Simulation summary

## MgPt2In2 in Pmmn
DFT (r2SCAN) results
mean Bader basin volume (Mg): 5.9 Å³
mean Bader basin volume (Pt): 26.5 Å³
mean Bader basin volume (In): 19.3 Å³

## SnAgLu in P-62m
DFT (r2SCAN) results
mean Bader basin volume (Lu): 16.7 Å³
mean Bader basin volume (Ag): 22.1 Å³
mean Bader basin volume (Sn): 28.7 Å³

## Cu3La8O16 in P1
DFT (r2SCAN) results
mean Bader basin volume (La): 17.7 Å³
mean Bader basin volume (Cu): 7.7 Å³
mean Bader basin volume (O): 12.7 Å³

## Pd9Zr2Te in P4/mmm
DFT (r2SCAN) results
mean Bader basin volume (Zr): 12.3 Å³
mean Bader basin volume (Pd): 16.7 Å³
mean Bader basin volume (Te): 20.6 Å³